[r2SCAN meta-GGA] Ag4Au4Al (space group I4/mmm): volume of the conventional unit cell (Z = 2) = 307.4 Å³
[WC] MgCd2Se3 (space group P3m1): volume of the conventional unit cell = 334.2 Å³, number of formula units Z = 2
[DFT (PBEsol)] ZnTi₅ (space group P-6m2): volume of the conventional unit cell = 98.33 Å³, number of formula units Z = 1, volume per atom = 16.39 Å³
[r2SCAN meta-GGA] LaCoRhPt₃ (space group Imma) (remark: not the ground state): volume of the conventional unit cell (Z = 4) = 429.0 Å³
[r2SCAN meta-GGA] Ca₂In (space group Pnma): volume of the conventional unit cell (12 atoms) = 386.8 Å³
[HISS] Na (space group Im-3m): volume of the conventional unit cell = 77.39 Å³, number of atoms in the cell = 2, volume per atom = 38.70 Å³
[DFT-LDA] CoCu (space group P-6m2): volume of the conventional unit cell (Z = 1) = 21.02 Å³, volume per atom = 10.51 Å³
[DFT (PBEsol)] CaZn2S2Se (space group Imm2): volume of the conventional unit cell = 278.6 Å³, number of formula units Z = 2, volume per atom = 23.22 Å³
[r2SCAN+D3(BJ)] Zr2SSe2Te (space group Cm): volume of the conventional unit cell = 320.0 Å³, number of atoms in the cell = 12
[r2SCAN meta-GGA] Tl₂GeSe₃ (space group P-1): volume of the conventional unit cell (12 atoms) = 365.5 Å³, volume per atom = 30.46 Å³
[DFT (PBE)] Pd₃Tl (space group I4/mmm): volume of the conventional unit cell = 408.5 Å³, number of formula units Z = 6
[r2SCAN meta-GGA] Sc₃Hf₂N₄ (space group C2/m): volume of the conventional unit cell = 230.6 Å³, number of atoms in the cell = 18
[r2SCAN meta-GGA] cubic lead zirconate: volume of the conventional unit cell = 71.95 Å³, number of atoms in the cell = 5
[r2SCAN+rVV10] K₂Mg₂Te₃ (space group I-4m2): volume of the conventional unit cell = 481.5 Å³, number of formula units Z = 2
[DFT (PBEsol)] rock-salt tin telluride (space group Fm-3m): volume of the conventional unit cell (Z = 4) = 247.6 Å³, volume per atom = 30.96 Å³
[DFT (PBE)] WMo3 (space group P4/mmm): volume of the conventional unit cell = 63.34 Å³, number of formula units Z = 1, volume per atom = 15.84 Å³
[GFN1-xTB (tight binding)] SnSi₃ (space group P3m1): volume of the conventional unit cell = 387.8 Å³, number of formula units Z = 4
[r2SCAN+U] GdNiO₂ (space group C2/m): volume of the conventional unit cell (Z = 2) = 128.5 Å³
[r2SCAN meta-GGA] In2SnS (space group I-42d): volume of the conventional unit cell (16 atoms) = 496.9 Å³, volume per atom = 31.06 Å³
[r2SCAN meta-GGA] BaAg2SiS4 (space group I-42m): volume of the conventional unit cell = 369.1 Å³, number of atoms in the cell = 16
[r2SCAN meta-GGA] Ag2Hg2SiSe2S3 (space group C2): volume of the conventional unit cell = 487.6 Å³, number of atoms in the cell = 20
[DFT (PBEsol)] GeSSe (space group C2): volume of the conventional unit cell = 301.0 Å³, number of atoms in the cell = 12, volume per atom = 25.08 Å³
[PBEsol+D3(BJ)] SrSnO3 (space group Imma): volume of the conventional unit cell (Z = 4) = 265.9 Å³, volume per atom = 13.30 Å³
[HSE06+D3] ScBr2Cl (space group C2/m): volume of the conventional unit cell (Z = 4) = 451.5 Å³